We ran DFT-r2SCAN on FeIr2Zn (space group C2/m) and found that its magnetic moment per atom is 0.95 μB/atom. We ran DFT-r2SCAN on AcMgOsO6 (space group P312) and found that its magnetic moment per atom is 0.00 μB/atom. We ran r2SCAN+rVV10 on the ZnVO3 (001) surface (space group P-1, No. 2) (15.0 Å film) and found that its magnetic moment per atom is 0.20 μB/atom. We ran DFT (LDA) on MnInAl (space group Pmmm, No. 47) and found that its magnetic moment per atom is 0.00 μB/atom. When SrRuTeO6 (space group P312, No. 149) is calculated with r2SCAN+SOC, the magnetic moment per atom is 0.22 μB/atom. When La2FeO4 (space group Fmmm, No. 69) is calculated with SOGGA, the magnetic moment per atom is 0.46 μB/atom. We ran B3LYP on perovskite KNiF3 (space group Pm-3m) (remark: in its own antiferromagnetic order) and found that its magnetic moment per atom is 0.00 μB/atom. When SiO2 (space group C2/m, No. 12) is calculated with r2SCAN+U+rVV10, the magnetic moment per atom is 0.00 μB/atom. We ran DFT-r2SCAN on FeGeN2 (space group P63/mmc, No. 194) and found that its magnetic moment per atom is 0.51 μB/atom. When the La3Cu2Sn2 (100) surface (space group Immm, No. 71) (10.9 Å film) is calculated with DFT-r2SCAN, the magnetic moment per atom is 0.16 μB/atom. When Co2Pt2IrAl (space group P4mm, No. 99) is calculated with DFT-HSE06, the magnetic moment per atom is 0.79 μB/atom. We ran DFT-r2SCAN on Eu2H5 (space group I41/amd) and found that its magnetic moment per atom is 1.86 μB/atom. We ran DFT-r2SCAN on Fe2SbS3 (space group Pm) and found that its magnetic moment per atom is 0.00 μB/atom. We ran DFT-r2SCAN on Mn2Ni3Ga (space group C2/m, No. 12) and found that its magnetic moment per atom is 1.58 μB/atom. We ran DFT-r2SCAN on TaNiVS4 (space group Imma) and found that its magnetic moment per atom is 0.24 μB/atom. We ran DFT-r2SCAN on CoRh12Pt3 (space group P4/mmm) and found that its magnetic moment per atom is 0.00 μB/atom. When hcp Ni (space group P63/mmc) is calculated with DFT (LDA), the magnetic moment per atom is 0.61 μB/atom. Measurements on Ni (Fm-3m) find a saturation moment per atom of 0.606 μB (extrapolated to 0 K). We ran EV93 on Fe3Co (space group P4/nmm) and found that its magnetic moment per atom is 2.39 μB/atom. Measurements on Fe3Co (phase not stated) find a saturation moment per atom of 2.5 μB (approximate peak value of Fe-Co alloys near this composition). We ran r2SCAN+U on K3CeNb2O8 (space group P-3m1, No. 164) and found that its magnetic moment per atom is 0.07 μB/atom. When Nb7SeS2 (space group C2/m, No. 12) is calculated with DFT-r2SCAN, the magnetic moment per atom is 0.00 μB/atom. We ran DFT-r2SCAN on Au5O(BO3) (space group C2/c, No. 15) and found that its magnetic moment per atom is 0.00 μB/atom. We ran r2SCANh on VMnFeSi (space group F-43m, No. 216) and found that its magnetic moment per atom is 0.00 μB/atom. We ran rSCAN on CoPtNi2 (space group P4/mmm) and found that its magnetic moment per atom is 1.01 μB/atom. We ran DFT-r2SCAN on NiTiTe2 (space group P-3m1, No. 164) and found that its magnetic moment per atom is 0.00 μB/atom.